Simulation summary

Within DFT (PBEsol), ScCo3B2 (space group P6/mmm) (+1% uniaxial strain along [11-20]) is found to have a lowest ω_opt(Γ) (< 0 if imaginary) of 160.8 1/cm.
Within DFT (PBEsol), LaNbS4 (space group P2/c) is found to have a lowest ω_opt(Γ) (< 0 if imaginary) of 61.51 1/cm.
Within PET-OMAD-S (machine-learned potential), K2Li2SeTe (space group P4mm) is found to have a lowest ω_opt(Γ) (< 0 if imaginary) of 78.16 1/cm, a Tr(κ_L)/3 at 300 K of 1.645 W m⁻¹ K⁻¹, a lattice thermal conductivity perpendicular to the c axis at 300 K of 1.968 W m⁻¹ K⁻¹, a κ_L along the c axis at 300 K of 1.000 W m⁻¹ K⁻¹ and an average lattice thermal conductivity of the isotopically pure crystal at 300 K of 1.676 W m⁻¹ K⁻¹.
rhombohedral Ti₂PdAl₃ (space group No. 166) was studied in r2SCAN meta-GGA, where its lowest ω_opt(Γ) (< 0 if imaginary) equals 116.4 1/cm.
SrCaBr2 (space group R-3m) was studied in BLYP (remark: doubtful: it relaxed to a cell whose proportions differ from the given one's by over 8%), where its lowest ω_opt(Γ) (< 0 if imaginary) equals 13.85 1/cm.
Within PET-MAD-S 1.6 (machine-learned potential), tetragonal Pt₅InGe (space group No. 123) is found to have a lowest ω_opt(Γ) (< 0 if imaginary) of 64.55 1/cm.
rhombohedral RbGdIn₂I₆ (space group No. 146) was studied in r2SCAN meta-GGA, where its lowest ω_opt(Γ) (< 0 if imaginary) equals 24.95 1/cm.
rhombohedral Ga₃AlP₃Sb (space group No. 160) (on the lattice of Ga3AlP3As) was studied in PET-OMat-S (machine-learned potential), where its lowest ω_opt(Γ) (< 0 if imaginary) equals 40.26 1/cm.
L12 Fe₃Ga (-2% biaxial strain in the (001) plane) was studied in vdW-DF2, where its lowest ω_opt(Γ) (< 0 if imaginary) equals 153.9 1/cm.
Within r2SCAN meta-GGA, triclinic In₂AlGaSe₄ (space group No. 1) is found to have a lowest ω_opt(Γ) (< 0 if imaginary) of 22.85 1/cm and a directionally averaged long-wavelength refractive index of 2.938.
Within PET-MAD-S 1.6 (machine-learned potential), orthorhombic Cu₂GeS₃ (copper germanium sulfide) (space group No. 36) is found to have a lowest ω_opt(Γ) (< 0 if imaginary) of 63.92 1/cm, a Tr(κ_L)/3 at 300 K of 6.266 W m⁻¹ K⁻¹ and an average lattice thermal conductivity of the isotopically pure crystal at 300 K of 6.316 W m⁻¹ K⁻¹. As measured, Cu2GeS3 (high-temperature, F-43m) has a thermal conductivity of 1.2 W/(m K) (300 K).
Within r2SCAN meta-GGA, tetragonal YRuSi (space group No. 129) (on the lattice of YFeSi) is found to have a lowest ω_opt(Γ) (< 0 if imaginary) of 150.7 1/cm.
Within HSE06 hybrid DFT, tetragonal NbZrGe₂As₂ (space group No. 99) (on the lattice of HfZrGe2As2) is found to have a lowest ω_opt(Γ) (< 0 if imaginary) of 71.64 1/cm.
tetragonal Ag₂WS₄ (silver tungsten sulfide) (space group No. 121) (+1% uniaxial strain along [100]) was studied in rVV10, where its lowest ω_opt(Γ) (< 0 if imaginary) equals 41.68 1/cm.
Within r2SCAN meta-GGA, cubic BaZrO3 (space group Pm-3m) (+2% uniaxial strain along [001], other dimensions held) is found to have a lowest ω_opt(Γ) (< 0 if imaginary) of 77.86 1/cm, a one-third of the trace of the high-frequency dielectric tensor of 4.482, a directionally averaged long-wavelength refractive index of 2.117 and a birefringence (n_e − n_o) of -0.007. Experimentally, unstrained BaZrO3 (Pm-3m) has an electronic permittivity of 4.
cubic Y₃InN (space group No. 221) was studied in DFT (PBEsol), where its lowest ω_opt(Γ) (< 0 if imaginary) equals 114.0 1/cm, its λ equals 0.197 and its mean free path of electrons at 300 K equals 10.70 nm.
Within HSE06 hybrid DFT, trigonal TaV₃Ga₂C₂ (space group No. 156) is found to have a lowest ω_opt(Γ) (< 0 if imaginary) of 89.48 1/cm.
rhombohedral ordered Cd₀.₇₅Hg₀.₂₅Te (space group No. 160) (+2.25% uniaxial strain along [1-100], other dimensions held) was studied in PET-OMat-S (machine-learned potential), where its lowest ω_opt(Γ) (< 0 if imaginary) equals 20.84 1/cm.
Within r2SCAN meta-GGA, rhombohedral NaZnSH (space group No. 166) (on the lattice of NaZnSeH) is found to have a lowest ω_opt(Γ) (< 0 if imaginary) of 53.66 1/cm, a one-third of the trace of the high-frequency dielectric tensor of 4.090, a directionally averaged long-wavelength refractive index of 2.022 and a birefringence (n_e − n_o) of -0.213.
orthorhombic Mo₂CoB₂ (space group No. 71) (+1% biaxial strain in the (001) plane) was studied in DFT (PBEsol), where its lowest ω_opt(Γ) (< 0 if imaginary) equals 215.9 1/cm.
ScAgCd2 (space group Fm-3m) (+1.6% biaxial strain in the (111) plane, other dimensions held) was studied in HSE06 hybrid DFT, where its lowest ω_opt(Γ) (< 0 if imaginary) equals 89.75 1/cm.
Within DFT (PBEsol), rhombohedral CuRhS₂ (space group No. 166) is found to have a lowest ω_opt(Γ) (< 0 if imaginary) of 93.35 1/cm.
Within DFT (PBEsol), CsSr2SbO (space group P4/mmm) is found to have a lowest ω_opt(Γ) (< 0 if imaginary) of -90.11 1/cm.
Within PET-OMAD-S (machine-learned potential), rhombohedral Hf₂WAl₃ (space group No. 166) is found to have a lowest ω_opt(Γ) (< 0 if imaginary) of 86.32 1/cm.